- hexagonal Ti₆Ru₆GeAsP₄ (space group #189): r²SCAN+rVV10 crystallographic density D_x 7.65 g/cm³, E_coh per atom 6.04 eV atom⁻¹, density of states at the Fermi energy 0.62 per eV per atom
- monoclinic KTi₂Cl₆ (space group #12): HSE06 max abs(m) in Ti atomic spheres 1.18 μ_B
- tetragonal Ti₅RhSb₂ (space group #140), 121Sb nuclear gamma resonance (NGR) spectrum: r2SCAN isomer shift at Sb nuclei (InSb standard) 2.12 mm/s, e²qQ for Sb -6.06 mm/s, electric field gradient (EFG) V_zz at antimony nuclei 13.8 ×10²¹ V/m², Sb quadrupolar asymmetry parameter η_Q 0.77
- monoclinic LaNiF₅ (space group #15): r²SCAN+U number of 2p electrons per fluorine atom in filled states 5.6, centroid of the occupied F 2p PDOS (E_VBM = 0) -2.64 eV
- Prussian blue analogue CdPd(CN)₆: r2SCAN nearest-neighbour C–N distance 1.15 angstrom, nearest-neighbour Pd–C distance 2.00 angstrom, nearest-neighbour Cd–N distance 2.33 angstrom
- CsK2OsO4 (space group I-4m2): r2SCAN m_e* in the ab plane 10 m_0, electron effective mass along c 16 m_0
- monoclinic RbUPuO₆ (space group #12): r2SCAN magnetization M 0.33 μB/atom
- rhombohedral Ca₂MnPt₃ (0001) surface (space group #166), Ca termination above 3 Pt: r2SCAN E_vac − E_F 2.14 eV
- monoclinic SrLa₃Fe₄O₁₂ (space group #6): HSE06 theoretical band-gap energy 0.00 eV
- orthorhombic TiFeGe (space group #62): r2SCAN shear modulus μ 78.5 GPa, elastic modulus 199 GPa, transverse contraction ratio 0.27, crystallographic density D_x 6.83 g/cm³, bulk modulus under hydrostatic loading 142 GPa, elastic anisotropy index Aᵁ 1.3
- Ti3BBi (space group Cmcm): r2SCAN E_f -0.42 eV atom⁻¹
- CoPt(001)/SnSe(010) (Cmcm): r²SCAN+rVV10 (remark: this method failed a lab check: work of separation) interfacial work of separation 1.71 J m-2
- CdₓZn₁₋ₓSe (x = 0.25) (space group #186), disordered solid solution: r²SCAN+rVV10 E_f -0.79 eV atom⁻¹
- Zr2RuSi2 (space group Immm), -1% uniaxial strain along [001]: r2SCAN lowest zone-center optical phonon frequency (negative if imaginary) 153.0 cm-1
- Li8PtO6 (space group R-3), holes: r²SCAN + SOC (remark: The holes are so heavy that they may hop rather than move in bands, which the calculation assumes) thermoelectric power at 900 K and a carrier density of 1e+18 cm⁻³ 833 uV/K, thermoelectric power at 900 K and a carrier density of 1e+19 cm⁻³ 634 uV/K, thermoelectric power at 900 K and a carrier density of 1e+20 cm⁻³ 436 uV/K, thermoelectric power at 900 K and a carrier density of 1e+21 cm⁻³ 233 uV/K
- tetragonal TiNb₃Al₈ (space group #99): r2SCAN maximum local magnetic moment 0.38 μ_B, magnetisation μ_0M 0.01 T, absolute DOS spin polarization at E_F 13 %, ferromagnetic stabilization energy relative to the lowest competing magnetic order 8 meV per magnetic atom